crystal, space group, functional, remark, result
AgGeSbO5, "C2/c, monoclinic", r²SCAN + SOC, "The undoped crystal's own electrons and holes change the coefficient by 10 μV/K or more up to 10¹⁸ per cm³ at 600 K and up to 10²⁰ at 900 K, and the second set's often at heavier doping and lower temperature too. Those values, of which some even have their sign reversed, hang on the gap, and on giving electrons and holes the same relaxation time. r2SCAN usually makes a gap too narrow. HSE06 gives these bands a gap of 2.05 eV; The holes are so heavy that they may hop rather than move in bands, which the calculation assumes", "intrinsic charge-carrier density (n_i, 600 K) 4.9e+16 cm⁻³; intrinsic charge-carrier density (n_i, 900 K) 1.4e+18 cm⁻³"
BiCuSe2, "Pnma, orthorhombic", r²SCAN + SOC, "The undoped crystal's own electrons and holes change the coefficient by 10 μV/K or more up to 10¹⁹ per cm³ at 600 K and up to 10²⁰ at 900 K, and the second set's often at heavier doping and lower temperature too. Those values, of which some even have their sign reversed, hang on the gap, and on giving electrons and holes the same relaxation time. r2SCAN usually makes a gap too narrow", "intrinsic charge-carrier density (n_i, 300 K) 4.3e+16 cm⁻³; intrinsic charge-carrier density (n_i, 600 K) 6e+18 cm⁻³; intrinsic charge-carrier density (n_i, 900 K) 4.1e+19 cm⁻³"
HgCd2S3, Cc, r²SCAN + SOC, "The undoped crystal's own electrons and holes change the coefficient by 10 μV/K or more up to 10¹⁸ per cm³ at 900 K, and the second set's often at heavier doping and lower temperature too. Those values hang on the gap, and on giving electrons and holes the same relaxation time. r2SCAN usually makes a gap too narrow. HSE06 gives these bands a gap of 1.51 eV", "intrinsic charge-carrier density (n_i, 600 K) 3e+15 cm⁻³; intrinsic charge-carrier density (n_i, 900 K) 1.2e+17 cm⁻³"
β-LiAl, Fd-3m, HSE06 + SOC, -, "intrinsic charge-carrier density (n_i, 300 K) 4e+20 cm⁻³; intrinsic charge-carrier density (n_i, 600 K) 4.6e+20 cm⁻³; intrinsic charge-carrier density (n_i, 900 K) 5.4e+20 cm⁻³"
YIrGe2, "Immm, orthorhombic", r²SCAN + SOC, "The undoped crystal's own electrons and holes change the coefficient by 10 μV/K or more up to 10²¹ per cm³ at 300 K, up to 10²¹ at 600 K and up to 10²¹ at 900 K, and the second set's often at heavier doping and lower temperature too. Those values, of which some even have their sign reversed, hang on the overlap, and on giving electrons and holes the same relaxation time. HSE06 gives these bands no gap", "intrinsic charge-carrier density (n_i, 300 K) 4.3e+21 cm⁻³; intrinsic charge-carrier density (n_i, 600 K) 4.2e+21 cm⁻³; intrinsic charge-carrier density (n_i, 900 K) 4.3e+21 cm⁻³"
CdZnSe2, "Pmn21, orthorhombic", HSE06 + SOC, -, "intrinsic charge-carrier density (n_i, 900 K) 3e+14 cm⁻³"
Zr2N2Se, "P63/mmc, hexagonal", HSE06 + SOC, -, "intrinsic charge-carrier density (n_i, 600 K) 7.6e+14 cm⁻³; intrinsic charge-carrier density (n_i, 900 K) 6e+16 cm⁻³"
Ba2GaSnAs, "P21/m, monoclinic", HSE06 + SOC, -, "intrinsic charge-carrier density (n_i, 300 K) 2.4e+17 cm⁻³; intrinsic charge-carrier density (n_i, 600 K) 5.9e+18 cm⁻³; intrinsic charge-carrier density (n_i, 900 K) 2.3e+19 cm⁻³"
HgZnSe2, "Pmn21, orthorhombic", r²SCAN + SOC, "The undoped crystal's own electrons and holes change the coefficient by 10 μV/K or more up to 10¹⁹ per cm³ at 600 K and up to 10¹⁹ at 900 K, and the second set's often at heavier doping and lower temperature too. Those values, of which some even have their sign reversed, hang on the gap, and on giving electrons and holes the same relaxation time. r2SCAN usually makes a gap too narrow", "intrinsic charge-carrier density (n_i, 300 K) 4.4e+15 cm⁻³; intrinsic charge-carrier density (n_i, 600 K) 3.5e+17 cm⁻³; intrinsic charge-carrier density (n_i, 900 K) 2e+18 cm⁻³"
La5GaSe8, "I-4, tetragonal", r²SCAN + SOC, -, "intrinsic charge-carrier density (n_i, 900 K) 3.4e+16 cm⁻³"
CaZn2As2, "P-3m1, trigonal", HSE06 + SOC, -, "intrinsic charge-carrier density (n_i, 600 K) 3.7e+14 cm⁻³; intrinsic charge-carrier density (n_i, 900 K) 3.8e+16 cm⁻³"